{"compound": "polar orthorhombic HfO₂", "space_group": "Pca2₁", "system": "magnesium–zirconium defect pair (MgHf–ZrHf)", "method": "r2SCAN meta-GGA", "transition level ε(0/2-) measured from the VBM [eV]": 0.51}
{"compound": "monoclinic ZnNaPO₄", "space_group": "P2₁/c", "system": "sodium antisite on the zinc site (NaZn)", "method": "HSE06 hybrid DFT", "remark": "further charges may be stable", "transition level ε(0/1-) measured from the VBM [eV]": 0.77, "transition level ε(0/1-) measured down from the CBM [eV]": 5.10}
{"compound": "orthorhombic Ag₂SiO₃", "space_group": "P2₁2₁2₁", "system": "strontium substitutional on silver (SrAg), site at 0.1 0.13 0.62, multiplicity 4, Wyckoff letter a", "method": "r²SCAN with HSE06 band edges", "remark": "further charges may be stable", "transition level ε(1+/0) measured from the VBM [eV]": 1.93, "transition level ε(1+/0) measured down from the CBM [eV]": 0.09}
{"compound": "β-Mo₂SmRbO₈", "system": "Mg-on-Sm substitution", "method": "DD-RSH-CAM", "remark": "4f levels left out", "transition level ε(1+/0) measured from the VBM [eV]": 1.72, "transition level ε(1+/0) measured down from the CBM [eV]": 5.38, "transition level ε(0/1-) measured from the VBM [eV]": 2.84, "transition level ε(0/1-) measured down from the CBM [eV]": 4.27}
{"compound": "orthorhombic CdMgTe₂", "space_group": "Pmc2₁", "system": "lithium substitutional on cadmium (LiCd)", "method": "r²SCAN+rVV10 with HSE06 band edges", "remark": "further charges may be stable", "transition level ε(0/1-) measured from the VBM [eV]": 0.34, "transition level ε(0/1-) measured down from the CBM [eV]": 2.07}
{"compound": "trigonal Dy₂O₃", "space_group": "P3̄m1", "system": "oxygen vacancy (VO), site at 0 0 0, multiplicity 1, Wyckoff letter a", "method": "HSE06 hybrid DFT", "remark": "further charges may be stable; 4f levels left out", "transition level ε(2+/0) measured from the VBM [eV]": 4.29, "transition level ε(2+/0) measured down from the CBM [eV]": 1.46}
{"compound": "orthorhombic Zn₃LaAs₃", "space_group": "Pnma", "system": "aluminum substitutional on zinc (AlZn), 4c position, (x, y, z) = (0.05, 0.25, 0.77)", "method": "r²SCAN with HSE06 band edges", "remark": "further charges may be stable", "transition level ε(1+/0) measured from the VBM [eV]": 0.44, "transition level ε(1+/0) measured down from the CBM [eV]": 0.01}
{"compound": "Sr4Ta2O9", "space_group": "P63/m", "system": "interstitial Sr", "method": "HSE06 hybrid DFT", "remark": "further charges may be stable", "transition level ε(2+/1+) measured from the VBM [eV]": 4.35, "transition level ε(2+/1+) measured down from the CBM [eV]": 1.54, "transition level ε(1+/0) measured from the VBM [eV]": 4.49, "transition level ε(1+/0) measured down from the CBM [eV]": 1.40}
{"compound": "monoclinic Ga₂Ag₂Te₃Se", "space_group": "C2", "system": "hydrogen interstitial (Hᵢ)", "method": "r²SCAN+rVV10 with HSE06 band edges", "transition level ε(1+/1-) measured from the VBM [eV]": 0.70, "transition level ε(1+/1-) measured down from the CBM [eV]": 0.55}
{"compound": "monoclinic ReLi₅O₆", "space_group": "C2/m", "system": "magnesium substitutional on lithium (MgLi), 4g (0, 0.32, 0)", "method": "r²SCAN with HSE06 band edges", "remark": "further charges may be stable; Its formation energy is below zero at every Fermi level, so either the crystal takes up this defect in bulk, or a competing phase that would limit it isn't listed", "transition level ε(1+/0) measured from the VBM [eV]": 2.68, "transition level ε(1+/0) measured down from the CBM [eV]": 0.92}
{"compound": "Ba2SiSe4", "space_group": "P21/m", "system": "Se vacancy, site 4f at 0.01 0.51 0.28", "method": "r²SCAN+rVV10 with HSE06 band edges", "remark": "further charges may be stable", "transition level ε(2+/1+) measured from the VBM [eV]": 0.86, "transition level ε(2+/1+) measured down from the CBM [eV]": 2.39, "transition level ε(1+/0) measured from the VBM [eV]": 1.04, "transition level ε(1+/0) measured down from the CBM [eV]": 2.21}
{"compound": "rhombohedral Bi2Se3", "space_group": "R-3m", "system": "Bi vacancy", "method": "r²SCAN+rVV10 with HSE06 band edges", "transition level ε(1+/3-) measured from the VBM [eV]": 0.35, "transition level ε(1+/3-) measured down from the CBM [eV]": 0.47}
{"compound": "monoclinic ZrO₂", "system": "calcium–chlorine defect pair (CaZr–ClO)", "method": "PBE0", "remark": "the host may rearrange around Ca_Zr–Cl_O(+1)", "transition level ε(1+/1-) measured from the VBM [eV]": 1.60}
{"compound": "BPS4", "space_group": "I222", "system": "Si on B's site", "method": "r²SCAN+rVV10 with HSE06 band edges", "transition level ε(1+/0) measured from the VBM [eV]": 2.09, "transition level ε(1+/0) measured down from the CBM [eV]": 1.00, "transition level ε(0/1-) measured from the VBM [eV]": 2.26, "transition level ε(0/1-) measured down from the CBM [eV]": 0.83}
{"compound": "zincblende GeSi", "space_group": "F4̄3m", "system": "cerium substitutional on silicon (CeSi)", "method": "r²SCAN with HSE06 band edges", "transition level ε(1+/0) measured from the VBM [eV]": 0.61, "transition level ε(1+/0) measured down from the CBM [eV]": 0.49, "transition level ε(0/1-) measured from the VBM [eV]": 0.65, "transition level ε(0/1-) measured down from the CBM [eV]": 0.45}
{"compound": "monoclinic MoCaSr₂O₆", "space_group": "P2₁/c", "system": "nitrogen substitutional on oxygen (NO), reduced coordinates (0.36, 0.23, 0.05), position 4e", "method": "HSE06 hybrid DFT", "remark": "further charges may be stable", "transition level ε(3+/2+) measured from the VBM [eV]": 1.21, "transition level ε(3+/2+) measured down from the CBM [eV]": 2.57, "transition level ε(2+/1-) measured from the VBM [eV]": 2.11, "transition level ε(2+/1-) measured down from the CBM [eV]": 1.68}
{"compound": "cubic InAuZr", "space_group": "F4̄3m", "system": "gold vacancy (VAu)", "method": "r²SCAN with HSE06 band edges", "transition level ε(0/1-) measured from the VBM [eV]": 0.05, "transition level ε(0/1-) measured down from the CBM [eV]": 0.63}
{"compound": "Nb9O21(PO4)", "space_group": "I-4", "system": "Mn on Nb's site, site 8g at 0.11 0.22 -0.01", "method": "r²SCAN with HSE06 band edges", "remark": "further charges may be stable; By its imaginary polar vibration the perfect crystal would distort at 0 K, and these numbers are for the undistorted form", "transition level ε(1-/2-) measured from the VBM [eV]": 2.64}
{"compound": "Mg4TiN4", "space_group": "P-1", "system": "interstitial Ti", "method": "HSE06 hybrid DFT", "transition level ε(4+/3+) measured from the VBM [eV]": 1.64, "transition level ε(4+/3+) measured down from the CBM [eV]": 1.14}
{"compound": "scheelite-type CaMoO4", "space_group": "I41/a", "system": "Mo on Ca's site", "method": "r²SCAN with HSE06 band edges", "remark": "further charges may be stable", "transition level ε(1+/0) measured from the VBM [eV]": 3.99, "transition level ε(1+/0) measured down from the CBM [eV]": 0.89}
{"compound": "triclinic SnPF₇", "space_group": "P1", "system": "fluorine self-interstitial (Fᵢ)", "method": "HSE06 hybrid DFT", "transition level ε(1+/1-) measured from the VBM [eV]": 2.75, "transition level ε(1+/1-) measured down from the CBM [eV]": 3.49}
{"compound": "Au(SeO3)Cl", "space_group": "P-1", "system": "Co on Au's site, site 2i at 0.0 0.58 0.19", "method": "r²SCAN+rVV10 with HSE06 band edges", "transition level ε(1+/0) measured from the VBM [eV]": 0.56, "transition level ε(1+/0) measured down from the CBM [eV]": 2.19, "transition level ε(0/1-) measured from the VBM [eV]": 2.33, "transition level ε(0/1-) measured down from the CBM [eV]": 0.43}
{"compound": "monoclinic GeIrSe", "space_group": "P2₁", "system": "hydrogen interstitial (Hᵢ)", "method": "r²SCAN with HSE06 band edges", "remark": "further charges may be stable", "transition level ε(1+/0) measured from the VBM [eV]": 1.19, "transition level ε(1+/0) measured down from the CBM [eV]": 0.17}
{"compound": "wurtzite ZnO", "space_group": "P63mc", "system": "Li on Zn's site next to a vacancy of Zn", "method": "PBE0", "transition level ε(2-/3-) measured from the VBM [eV]": 2.39}
{"compound": "h-BN", "system": "carbon–nitrogen defect pair (CB–NB)", "method": "HSE06 hybrid DFT", "remark": "some electrons of C_B–N_B(-2) may be the host's own", "transition level ε(1-/2-) measured from the VBM [eV]": 4.87, "transition level ε(1-/2-) measured down from the CBM [eV]": 0.68}
{"compound": "3R-MoSe₂", "system": "molybdenum vacancy (VMo)", "method": "r²SCAN+rVV10 with HSE06 band edges", "transition level ε(1+/0) measured from the VBM [eV]": 0.06, "transition level ε(1+/0) measured down from the CBM [eV]": 1.35, "transition level ε(0/1-) measured from the VBM [eV]": 0.43, "transition level ε(0/1-) measured down from the CBM [eV]": 0.98, "transition level ε(1-/2-) measured from the VBM [eV]": 0.84, "transition level ε(1-/2-) measured down from the CBM [eV]": 0.57}
{"compound": "columbite-type V₂ZnO₆", "system": "oxygen vacancy (Vac_O), Wyckoff 8d, x = 0.08, y = 0.12, z = 0.6", "method": "r²SCAN with HSE06 band edges", "remark": "further charges may be stable", "transition level ε(2+/1+) measured from the VBM [eV]": 2.67, "transition level ε(2+/1+) measured down from the CBM [eV]": 0.83}
{"compound": "a-Ga₄₀O₆₀ (at.%)", "system": "niobium substitutional on gallium (NbGa), averaged over sites", "method": "HSE06 hybrid DFT", "remark": "this method failed its lab check; a learned potential made the glass; often metastable", "transition level ε(1+/0) measured from the VBM [eV]": 3.80, "transition level ε(1+/0) measured down from the CBM [eV]": -0.03, "transition level ε(0/1-) measured from the VBM [eV]": 4.24, "transition level ε(0/1-) measured down from the CBM [eV]": -0.47, "transition level ε(1+/1-) measured from the VBM [eV]": 3.95, "transition level ε(1+/1-) measured down from the CBM [eV]": -0.18}
{"compound": "tetragonal LiBO₂", "space_group": "I4̄2d", "system": "oxygen self-interstitial (Oᵢ)", "method": "HSE06 hybrid DFT", "transition level ε(2+/1+) measured from the VBM [eV]": 0.25, "transition level ε(2+/1+) measured down from the CBM [eV]": 8.96, "transition level ε(1+/0) measured from the VBM [eV]": 1.53, "transition level ε(1+/0) measured down from the CBM [eV]": 7.69, "transition level ε(0/2-) measured from the VBM [eV]": 4.99, "transition level ε(0/2-) measured down from the CBM [eV]": 4.22}
{"compound": "triclinic Hf₃CeO₈", "space_group": "P1̄", "system": "yttrium substitutional on cerium (YCe)", "method": "r²SCAN with HSE06 band edges", "transition level ε(0/1-) measured from the VBM [eV]": 0.94, "transition level ε(0/1-) measured down from the CBM [eV]": 2.99}
{"compound": "In7GeIrO8", "space_group": "F-43m", "system": "O vacancy, site 16e at 0.6 0.6 0.6", "method": "HSE06 hybrid DFT", "remark": "further charges may be stable", "transition level ε(2+/0) measured from the VBM [eV]": 1.29, "transition level ε(2+/0) measured down from the CBM [eV]": 0.09}
{"compound": "triclinic TaI₂Cl₃", "space_group": "P1̄", "system": "iodine vacancy (VI), on the 2i (0.5, 0.61, 0.35) site", "method": "r²SCAN+rVV10 with HSE06 band edges", "remark": "further charges may be stable", "transition level ε(1+/0) measured from the VBM [eV]": 1.21, "transition level ε(1+/0) measured down from the CBM [eV]": 1.23}